DFT results

Within r2SCAN+rVV10, ordered Ta0.5Nb0.5HfSe3Te [No. 156] is found to have a heat of formation of -1.10 eV/atom.
Within DFT-r2SCAN, Li2AgBiF6 [No. 146] is found to have a heat of formation of -2.52 eV/atom.
Within rev-vdW-DF2, CrGaSe3 [P21/m] (spins ferromagnetic) is found to have a heat of formation of -0.47 eV/atom.
Within DFT-r2SCAN, NiIn3Sn [No. 12] is found to have a heat of formation of -0.02 eV/atom.
Within RPA@r2SCAN, MgZrO3 [R3c] is found to have a heat of formation of -3.39 eV/atom.
Y2NiRh3 [No. 194] was studied in DFT-r2SCAN, where its heat of formation equals -0.65 eV/atom.
TlAg2ICl6 [No. 1] was studied in r2SCAN+rVV10, where its heat of formation equals -0.67 eV/atom.
NiAl24B7N32 [P1] was studied in DFT-r2SCAN, where its heat of formation equals -1.31 eV/atom.
V2In [No. 139] was studied in DFT-r2SCAN, where its heat of formation equals -0.03 eV/atom.
ZnAsSe [P-3m1] was studied in r2SCAN+D3(BJ), where its heat of formation equals -0.35 eV/atom.
Cs5Am2S4ICl8 [No. 71] was studied in r2SCAN+rVV10, where its heat of formation equals -1.93 eV/atom.
Eu2ZnGe2OS6 [No. 113] was studied in r2SCAN0, where its heat of formation equals -1.50 eV/atom.
Within r2SCAN+D4, Ge2SiAs [No. 166] is found to have a heat of formation of 0.00 eV/atom.
Within MS0, Mn3C2 [No. 167] (remark: doubtful: it includes the strain energy of another functional's geometry) is found to have a heat of formation of 0.06 eV/atom.
SrV2O5 [No. 59] was studied in DFT-HSE06, where its heat of formation equals -2.87 eV/atom.
Within DFT (LDA), MnIr3O8 [R-3m] (remark: doubtful: it includes the strain energy of another functional's geometry) is found to have a heat of formation of -1.05 eV/atom.